First-principles data

Calculations on electrons in half-Heusler HfPdSn with r²SCAN + spin-orbit coupling (remark: The undoped crystal's own electrons and holes change the coefficient by 10 μV/K or more up to 10¹⁹ per cm³ at 600 K and up to 10²⁰ at 900 K, and the second set's often at heavier doping and lower temperature too. Those values hang on the gap, and on giving electrons and holes the same relaxation time. HSE06 gives these bands a gap of 0.57 eV) yield a thermoelectric power at 300 K and a carrier density of 1e+18 cm⁻³ of -538 μV/K, a thermoelectric power at 300 K and a carrier density of 1e+19 cm⁻³ of -341 μV/K, a thermoelectric power at 300 K and a carrier density of 1e+20 cm⁻³ of -158 μV/K and a thermoelectric power at 300 K and a carrier density of 1e+21 cm⁻³ of -44 μV/K. Calculations on holes in YAuTe2 [Amm2] with HSE06 + spin-orbit coupling yield a thermoelectric power at 300 K and a carrier density of 1e+18 cm⁻³ of -1 μV/K, a thermoelectric power at 300 K and a carrier density of 1e+19 cm⁻³ of -1 μV/K, a thermoelectric power at 300 K and a carrier density of 1e+20 cm⁻³ of -1 μV/K and a thermoelectric power at 300 K and a carrier density of 1e+21 cm⁻³ of -2 μV/K. Calculations on holes in Nb2SbO7F [Cmmm] with HSE06 + spin-orbit coupling yield a thermoelectric power at 300 K and a carrier density of 1e+18 cm⁻³ of 685 μV/K, a thermoelectric power at 300 K and a carrier density of 1e+19 cm⁻³ of 487 μV/K, a thermoelectric power at 300 K and a carrier density of 1e+20 cm⁻³ of 291 μV/K and a thermoelectric power at 300 K and a carrier density of 1e+21 cm⁻³ of 110 μV/K. Calculations on electrons in BaSr2Te3 [P-3m1] with HSE06 + spin-orbit coupling yield a thermoelectric power at 300 K and a carrier density of 1e+18 cm⁻³ of -481 μV/K, a thermoelectric power at 300 K and a carrier density of 1e+19 cm⁻³ of -286 μV/K, a thermoelectric power at 300 K and a carrier density of 1e+20 cm⁻³ of -114 μV/K and a thermoelectric power at 300 K and a carrier density of 1e+21 cm⁻³ of -28 μV/K. With r²SCAN + spin-orbit coupling, we obtain for electrons in Ag2CdSiO4 [No. 82] (remark: The undoped crystal's own electrons and holes change the coefficient by 10 μV/K or more up to 10¹⁹ per cm³ at 600 K and up to 10¹⁹ at 900 K, and the second set's often at heavier doping and lower temperature too. Those values hang on the gap, and on giving electrons and holes the same relaxation time. r2SCAN usually makes a gap too narrow. HSE06 gives these bands a gap of 1.24 eV) a thermoelectric power at 300 K and a carrier density of 1e+18 cm⁻³ of -350 μV/K, a thermoelectric power at 300 K and a carrier density of 1e+19 cm⁻³ of -172 μV/K and a thermoelectric power at 300 K and a carrier density of 1e+20 cm⁻³ of -50 μV/K. With r²SCAN + spin-orbit coupling, we obtain for electrons in LuPdAs [No. 189] (remark: The undoped crystal's own electrons and holes change the coefficient by 10 μV/K or more up to 10²⁰ per cm³ at 300 K, up to 10²¹ at 600 K and up to 10²¹ at 900 K, and the second set's often at heavier doping and lower temperature too. Those values hang on the overlap, and on giving electrons and holes the same relaxation time. r2SCAN can close a real gap. HSE06 gives these bands no gap) a thermoelectric power at 300 K and a carrier density of 1e+18 cm⁻³ of -7 μV/K, a thermoelectric power at 300 K and a carrier density of 1e+19 cm⁻³ of -8 μV/K, a thermoelectric power at 300 K and a carrier density of 1e+20 cm⁻³ of -11 μV/K and a thermoelectric power at 300 K and a carrier density of 1e+21 cm⁻³ of -23 μV/K. Calculations on holes in TiPtSi [No. 62] with r²SCAN + spin-orbit coupling (remark: The undoped crystal's own electrons and holes change the coefficient by 10 μV/K or more up to 10²¹ per cm³ at 300 K, up to 10²¹ at 600 K and up to 10²¹ at 900 K, and the second set's often at heavier doping and lower temperature too. Those values hang on the overlap, and on giving electrons and holes the same relaxation time. HSE06 gives these bands no gap) yield a thermoelectric power at 300 K and a carrier density of 1e+18 cm⁻³ of 32 μV/K, a thermoelectric power at 300 K and a carrier density of 1e+19 cm⁻³ of 33 μV/K, a thermoelectric power at 300 K and a carrier density of 1e+20 cm⁻³ of 43 μV/K and a thermoelectric power at 300 K and a carrier density of 1e+21 cm⁻³ of 51 μV/K. With HSE06 + spin-orbit coupling, we obtain for electrons in Cu2SnSe2S [Cmc21] a thermoelectric power at 300 K and a carrier density of 1e+18 cm⁻³ of -194 μV/K, a thermoelectric power at 300 K and a carrier density of 1e+19 cm⁻³ of -67 μV/K and a thermoelectric power at 300 K and a carrier density of 1e+20 cm⁻³ of -35 μV/K. With HSE06 + spin-orbit coupling, we obtain for holes in La3GaO6 [No. 36] a thermoelectric power at 300 K and a carrier density of 1e+18 cm⁻³ of 698 μV/K, a thermoelectric power at 300 K and a carrier density of 1e+19 cm⁻³ of 499 μV/K, a thermoelectric power at 300 K and a carrier density of 1e+20 cm⁻³ of 301 μV/K and a thermoelectric power at 300 K and a carrier density of 1e+21 cm⁻³ of 109 μV/K. Calculations on holes in Bi3InTe6 [No. 160] with HSE06 + spin-orbit coupling yield a thermoelectric power at 300 K and a carrier density of 1e+19 cm⁻³ of 119 μV/K and a thermoelectric power at 300 K and a carrier density of 1e+20 cm⁻³ of 54 μV/K. Calculations on holes in ZnZr(SO4)3 [No. 161] with HSE06 + spin-orbit coupling (remark: The holes are so heavy that they may hop rather than move in bands, which the calculation assumes) yield a thermoelectric power at 300 K and a carrier density of 1e+18 cm⁻³ of 781 μV/K, a thermoelectric power at 300 K and a carrier density of 1e+19 cm⁻³ of 583 μV/K, a thermoelectric power at 300 K and a carrier density of 1e+20 cm⁻³ of 384 μV/K and a thermoelectric power at 300 K and a carrier density of 1e+21 cm⁻³ of 185 μV/K. With r²SCAN + spin-orbit coupling, we obtain for holes in Ca2AsPO7 [No. 8] a thermoelectric power at 300 K and a carrier density of 1e+18 cm⁻³ of 681 μV/K, a thermoelectric power at 300 K and a carrier density of 1e+19 cm⁻³ of 483 μV/K, a thermoelectric power at 300 K and a carrier density of 1e+20 cm⁻³ of 287 μV/K and a thermoelectric power at 300 K and a carrier density of 1e+21 cm⁻³ of 111 μV/K.